HfO2 covered by largely disordered WY, with 2 O/nm² at the interface | DFT (r2SCAN) (remark: a learned potential made the glass) | metal work function after separation from the dielectric 3.095 eV | work of separation W_sep without relaxation 4.178 J/m^2
barium magnesium arsenide Ba2Mg2As3 in C2/m, holes | HSE06 + spin-orbit coupling | S (600 K, doping 1e+18 cm⁻³) 580 μV/K | S (600 K, doping 1e+19 cm⁻³) 383 μV/K | S (600 K, doping 1e+20 cm⁻³) 188 μV/K | S (600 K, doping 1e+21 cm⁻³) 11 μV/K
Rb5Br4F in I4 | r2SCAN + spin-orbit coupling | spin-splitting energy ΔE (VB) 0.00 meV | spin splitting of the conduction band 0.00 meV
Sr2Pd3Zn4Al in P-4m2 | DFT (r2SCAN) | mean atoms-in-molecules (AIM) charge on Sr 1.39 e | mean atoms-in-molecules (AIM) charge on Pd -0.98 e | mean atoms-in-molecules (AIM) charge on Zn -0.14 e | mean atoms-in-molecules (AIM) charge on Al 0.70 e
intermetallic WAl5 in P6322, Zn-on-Al substitution (site 1 of 3), 1 out of 40 | hybrid DFT (HSE06) (remark: doubtful: it includes the strain energy of another functional's geometry) | substitutional energy 0.57 eV
FeNF2 in C2/m, (40-1) surface plane, outermost layer F, subsurface Fe, from the bulk band edges | hybrid DFT (HSE06) | VBM depth below vacuum 6.22 eV
yttrium titanium manganese silicide YTiMnSi2 in I-4m2 | r2SCAN + spin-orbit coupling | μ_orb of Y (spins ∥ c) 0.000 μB
Al2O3 covered by crystalline TaVN2, with 7 O/nm² at the interface | r2SCAN with HSE06 band edges (remark: a learned potential made the glass; doubtful) | Schottky barrier to the valence band 2.328 eV
niobium manganese telluride Nb2MnTe4 in C2/m, spin spiral with a rotation angle of 120° | DFT (PBEsol) | largest atomic spin magnetic moment 3.659 μB | relative total energy (ferromagnetic start = 0) -12.12 meV per Mn atom | electronic DOS in a window of about ±0.4 eV centered on the Fermi energy 0.557 states/eV per atom
Na6TlF12 in R-3 | DFT (r2SCAN) | E_above_hull 35 meV/atom | cohesive energy Ec 3.29 eV per atom | mass per unit volume 3.50 g/cm^3 | SOC-corrected formation energy -2.275 eV per atom
CdIn2I2Br2 in C2/m | r2SCAN+rVV10 | hole density-of-states effective mass 1.7 m_e | effective DOS Nv (T = 300 K) 5.3e+19 cm^-3 | VB1–VB2 splitting 0.15 eV
barium gallium niobium oxide Ba3Ga2NbO9 in P-3m1 | DFT (r2SCAN) | logarithmic volume derivative of the magnetic moment 0.24 | incompressibility K 160 GPa